Computed values

r²SCAN predicts that cubic LiScNiSi in F-43m has a cell volume V of 209.4 Å³ and a number of atoms in the cell of 16.
HSE06 gives monoclinic Ba2Zn2PBiO in Cm a cell volume V (Z = 2) of 343.5 Å³.
r²SCAN gives monoclinic Cd2SnHgS2Te2 in Cm a cell volume V (16 atoms) of 498.5 Å³.
SevenNet-l3i5 (machine-learned potential) gives EuCuSCl in P4/nmm a cell volume V (8 atoms) of 163.9 Å³ and a volume per atom of 20.48 Å³.
r²SCAN gives monoclinic Cs2AuICl6 in C2/m a cell volume V (Z = 2) of 715.4 Å³.
PBE+D3(BJ) predicts that BiIr2NbS8 in Pmn21 has a cell volume V (24 atoms) of 477.9 Å³.
PET-OMAD-S (machine-learned potential) predicts that trigonal CsCu3SSe in P3m1 has a cell volume V (6 atoms) of 163.5 Å³ and a volume per atom of 27.26 Å³.
HSE06 gives SiW in P4/nmm a cell volume V (Z = 2) of 55.70 Å³.
rSCAN gives Hf2TaRu in P4/mmm a cell volume V of 73.35 Å³ and a number of formula units Z of 1.
PET-OMat-S (machine-learned potential) predicts that orthorhombic Na2ZnCl4 in Cmmm has a cell volume V (Z = 2) of 347.2 Å³.
OFR2 predicts that tetragonal Zr2Si in I4/mmm has a cell volume V (12 atoms) of 230.3 Å³.
PBEsol gives cubic ordered Si0.125Ge0.875 in P-43m a cell volume V of 180.6 Å³, a number of atoms in the cell of 8 and a volume per atom of 22.58 Å³.
PBEsol predicts that W2MoGe3Si3 in Cm has a cell volume V of 254.4 Å³, a number of formula units Z of 2 and a volume per atom of 14.14 Å³.
Tersoff (force field) predicts that wurtzite GaAs has a cell volume V of 90.31 Å³ and a number of formula units Z of 2.
r²SCAN gives monoclinic Ag2PbO2 in C2/c a cell volume V of 353.4 Å³, a number of formula units Z of 4 and a volume per atom of 17.67 Å³.
PBEsol gives rhombohedral TiInO3 in R3c a cell volume V (hexagonal axes, 30 atoms) of 338.9 Å³.